First-principles data

- orthorhombic Mo$_{3}$Al$_{5}$ (#42): HSE06 cell volume V (Z = 4) 488.8 Å³
- FeB-type HfSi (#62): r2SCAN cell volume V 135.4 Å³, number of formula units Z 4, volume per atom 16.92 Å³
- hexagonal CsK$_{4}$CuAs$_{2}$ (#194): r2SCAN+rVV10 volume of the unit cell (Z = 2) 542.1 Å³
- Ti5Nb5As6 (Amm2): r2SCAN unit cell volume (32 atoms) 515.5 Å³
- antifluorite Na2Se (Fm-3m): LDA unit-cell volume 296.4 Å³, number of atoms in the cell 12
- trigonal Ti$_{2}$NS$_{2}$ (#164): r2SCAN cell volume 76.40 Å³, number of formula units Z 1
- Cd5Se3Te2 (Imm2): bond-order (force field) volume of the conventional unit cell 599.2 Å³, number of atoms in the cell 20, volume per atom 29.96 Å³
- cubic LiRh$_{2}$In (#225): vdW-DF-cx unit-cell volume (16 atoms) 238.9 Å³
- orthorhombic MgCd$_{5}$Zn$_{2}$ (#38): r2SCAN unit-cell volume 313.1 Å³, number of formula units Z 2
- monoclinic MoIr$_{3}$Pt$_{2}$ (#12): MACE-MPA-0 (machine-learned potential) volume of the conventional unit cell (12 atoms) 178.7 Å³, volume per atom 14.90 Å³
- rhombohedral LiLaTe$_{2}$ (#166): PBEsol cell volume (hexagonal axes, 12 atoms) 363.5 Å³, volume per atom 30.29 Å³
- monoclinic Mg$_{3}$Cd$_{5}$Hg$_{2}$S$_{2}$Se$_{8}$ (#6): PET-OMAD-S (machine-learned potential) unit-cell volume 538.6 Å³, number of formula units Z 1
- trigonal ZrSi$_{5}$C$_{6}$ (#156): PET-OMat-S (machine-learned potential) cell volume V 137.3 Å³, number of formula units Z 1
- monoclinic BaTaNbO$_{6}$ (#8): PET-MAD-S 1.6+D3(BJ) (machine-learned potential) unit cell volume 278.6 Å³, number of formula units Z 2
- orthorhombic Cs$_{2}$TeS$_{2}$ (#36): PBEsol unit-cell volume (Z = 4) 682.8 Å³
- Sc3InGaN5 (R3m): PBEsol conventional cell volume (hexagonal axes, 30 atoms) 332.2 Å³
- orthorhombic Hf$_{2}$ZrGa$_{3}$Al$_{6}$ (#69): PBEsol unit cell volume 814.2 Å³, number of formula units Z 4, volume per atom 16.96 Å³
- orthorhombic Al$_{2}$Ga$_{2}$PAs$_{3}$ (#25): MS-B86bl cell volume (8 atoms) 180.8 Å³
- tetragonal PdNi$_{2}$In (#123): MACE-MPA-0 (machine-learned potential) unit cell volume (4 atoms) 57.10 Å³
- cubic TiCrNiAl (#216): LDA conventional cell volume 197.9 Å³, number of formula units Z 4
- monoclinic In$_{3}$PAsSb (#8): PBEsol unit-cell volume (12 atoms) 347.8 Å³
- cubic CaCr$_{2}$Te$_{4}$ (#227): r2SCAN conventional cell volume 1734 Å³, number of formula units Z 8
- rutile TaO$_{2}$: PET-MAD-S 1.6 (machine-learned potential) unit cell volume (Z = 2) 70.03 Å³
- monoclinic Ga$_{2}$AlInSe$_{6}$ (#8): SevenNet-0+D3(BJ) (machine-learned potential) unit cell volume 481.5 Å³, number of atoms in the cell 20, volume per atom 24.08 Å³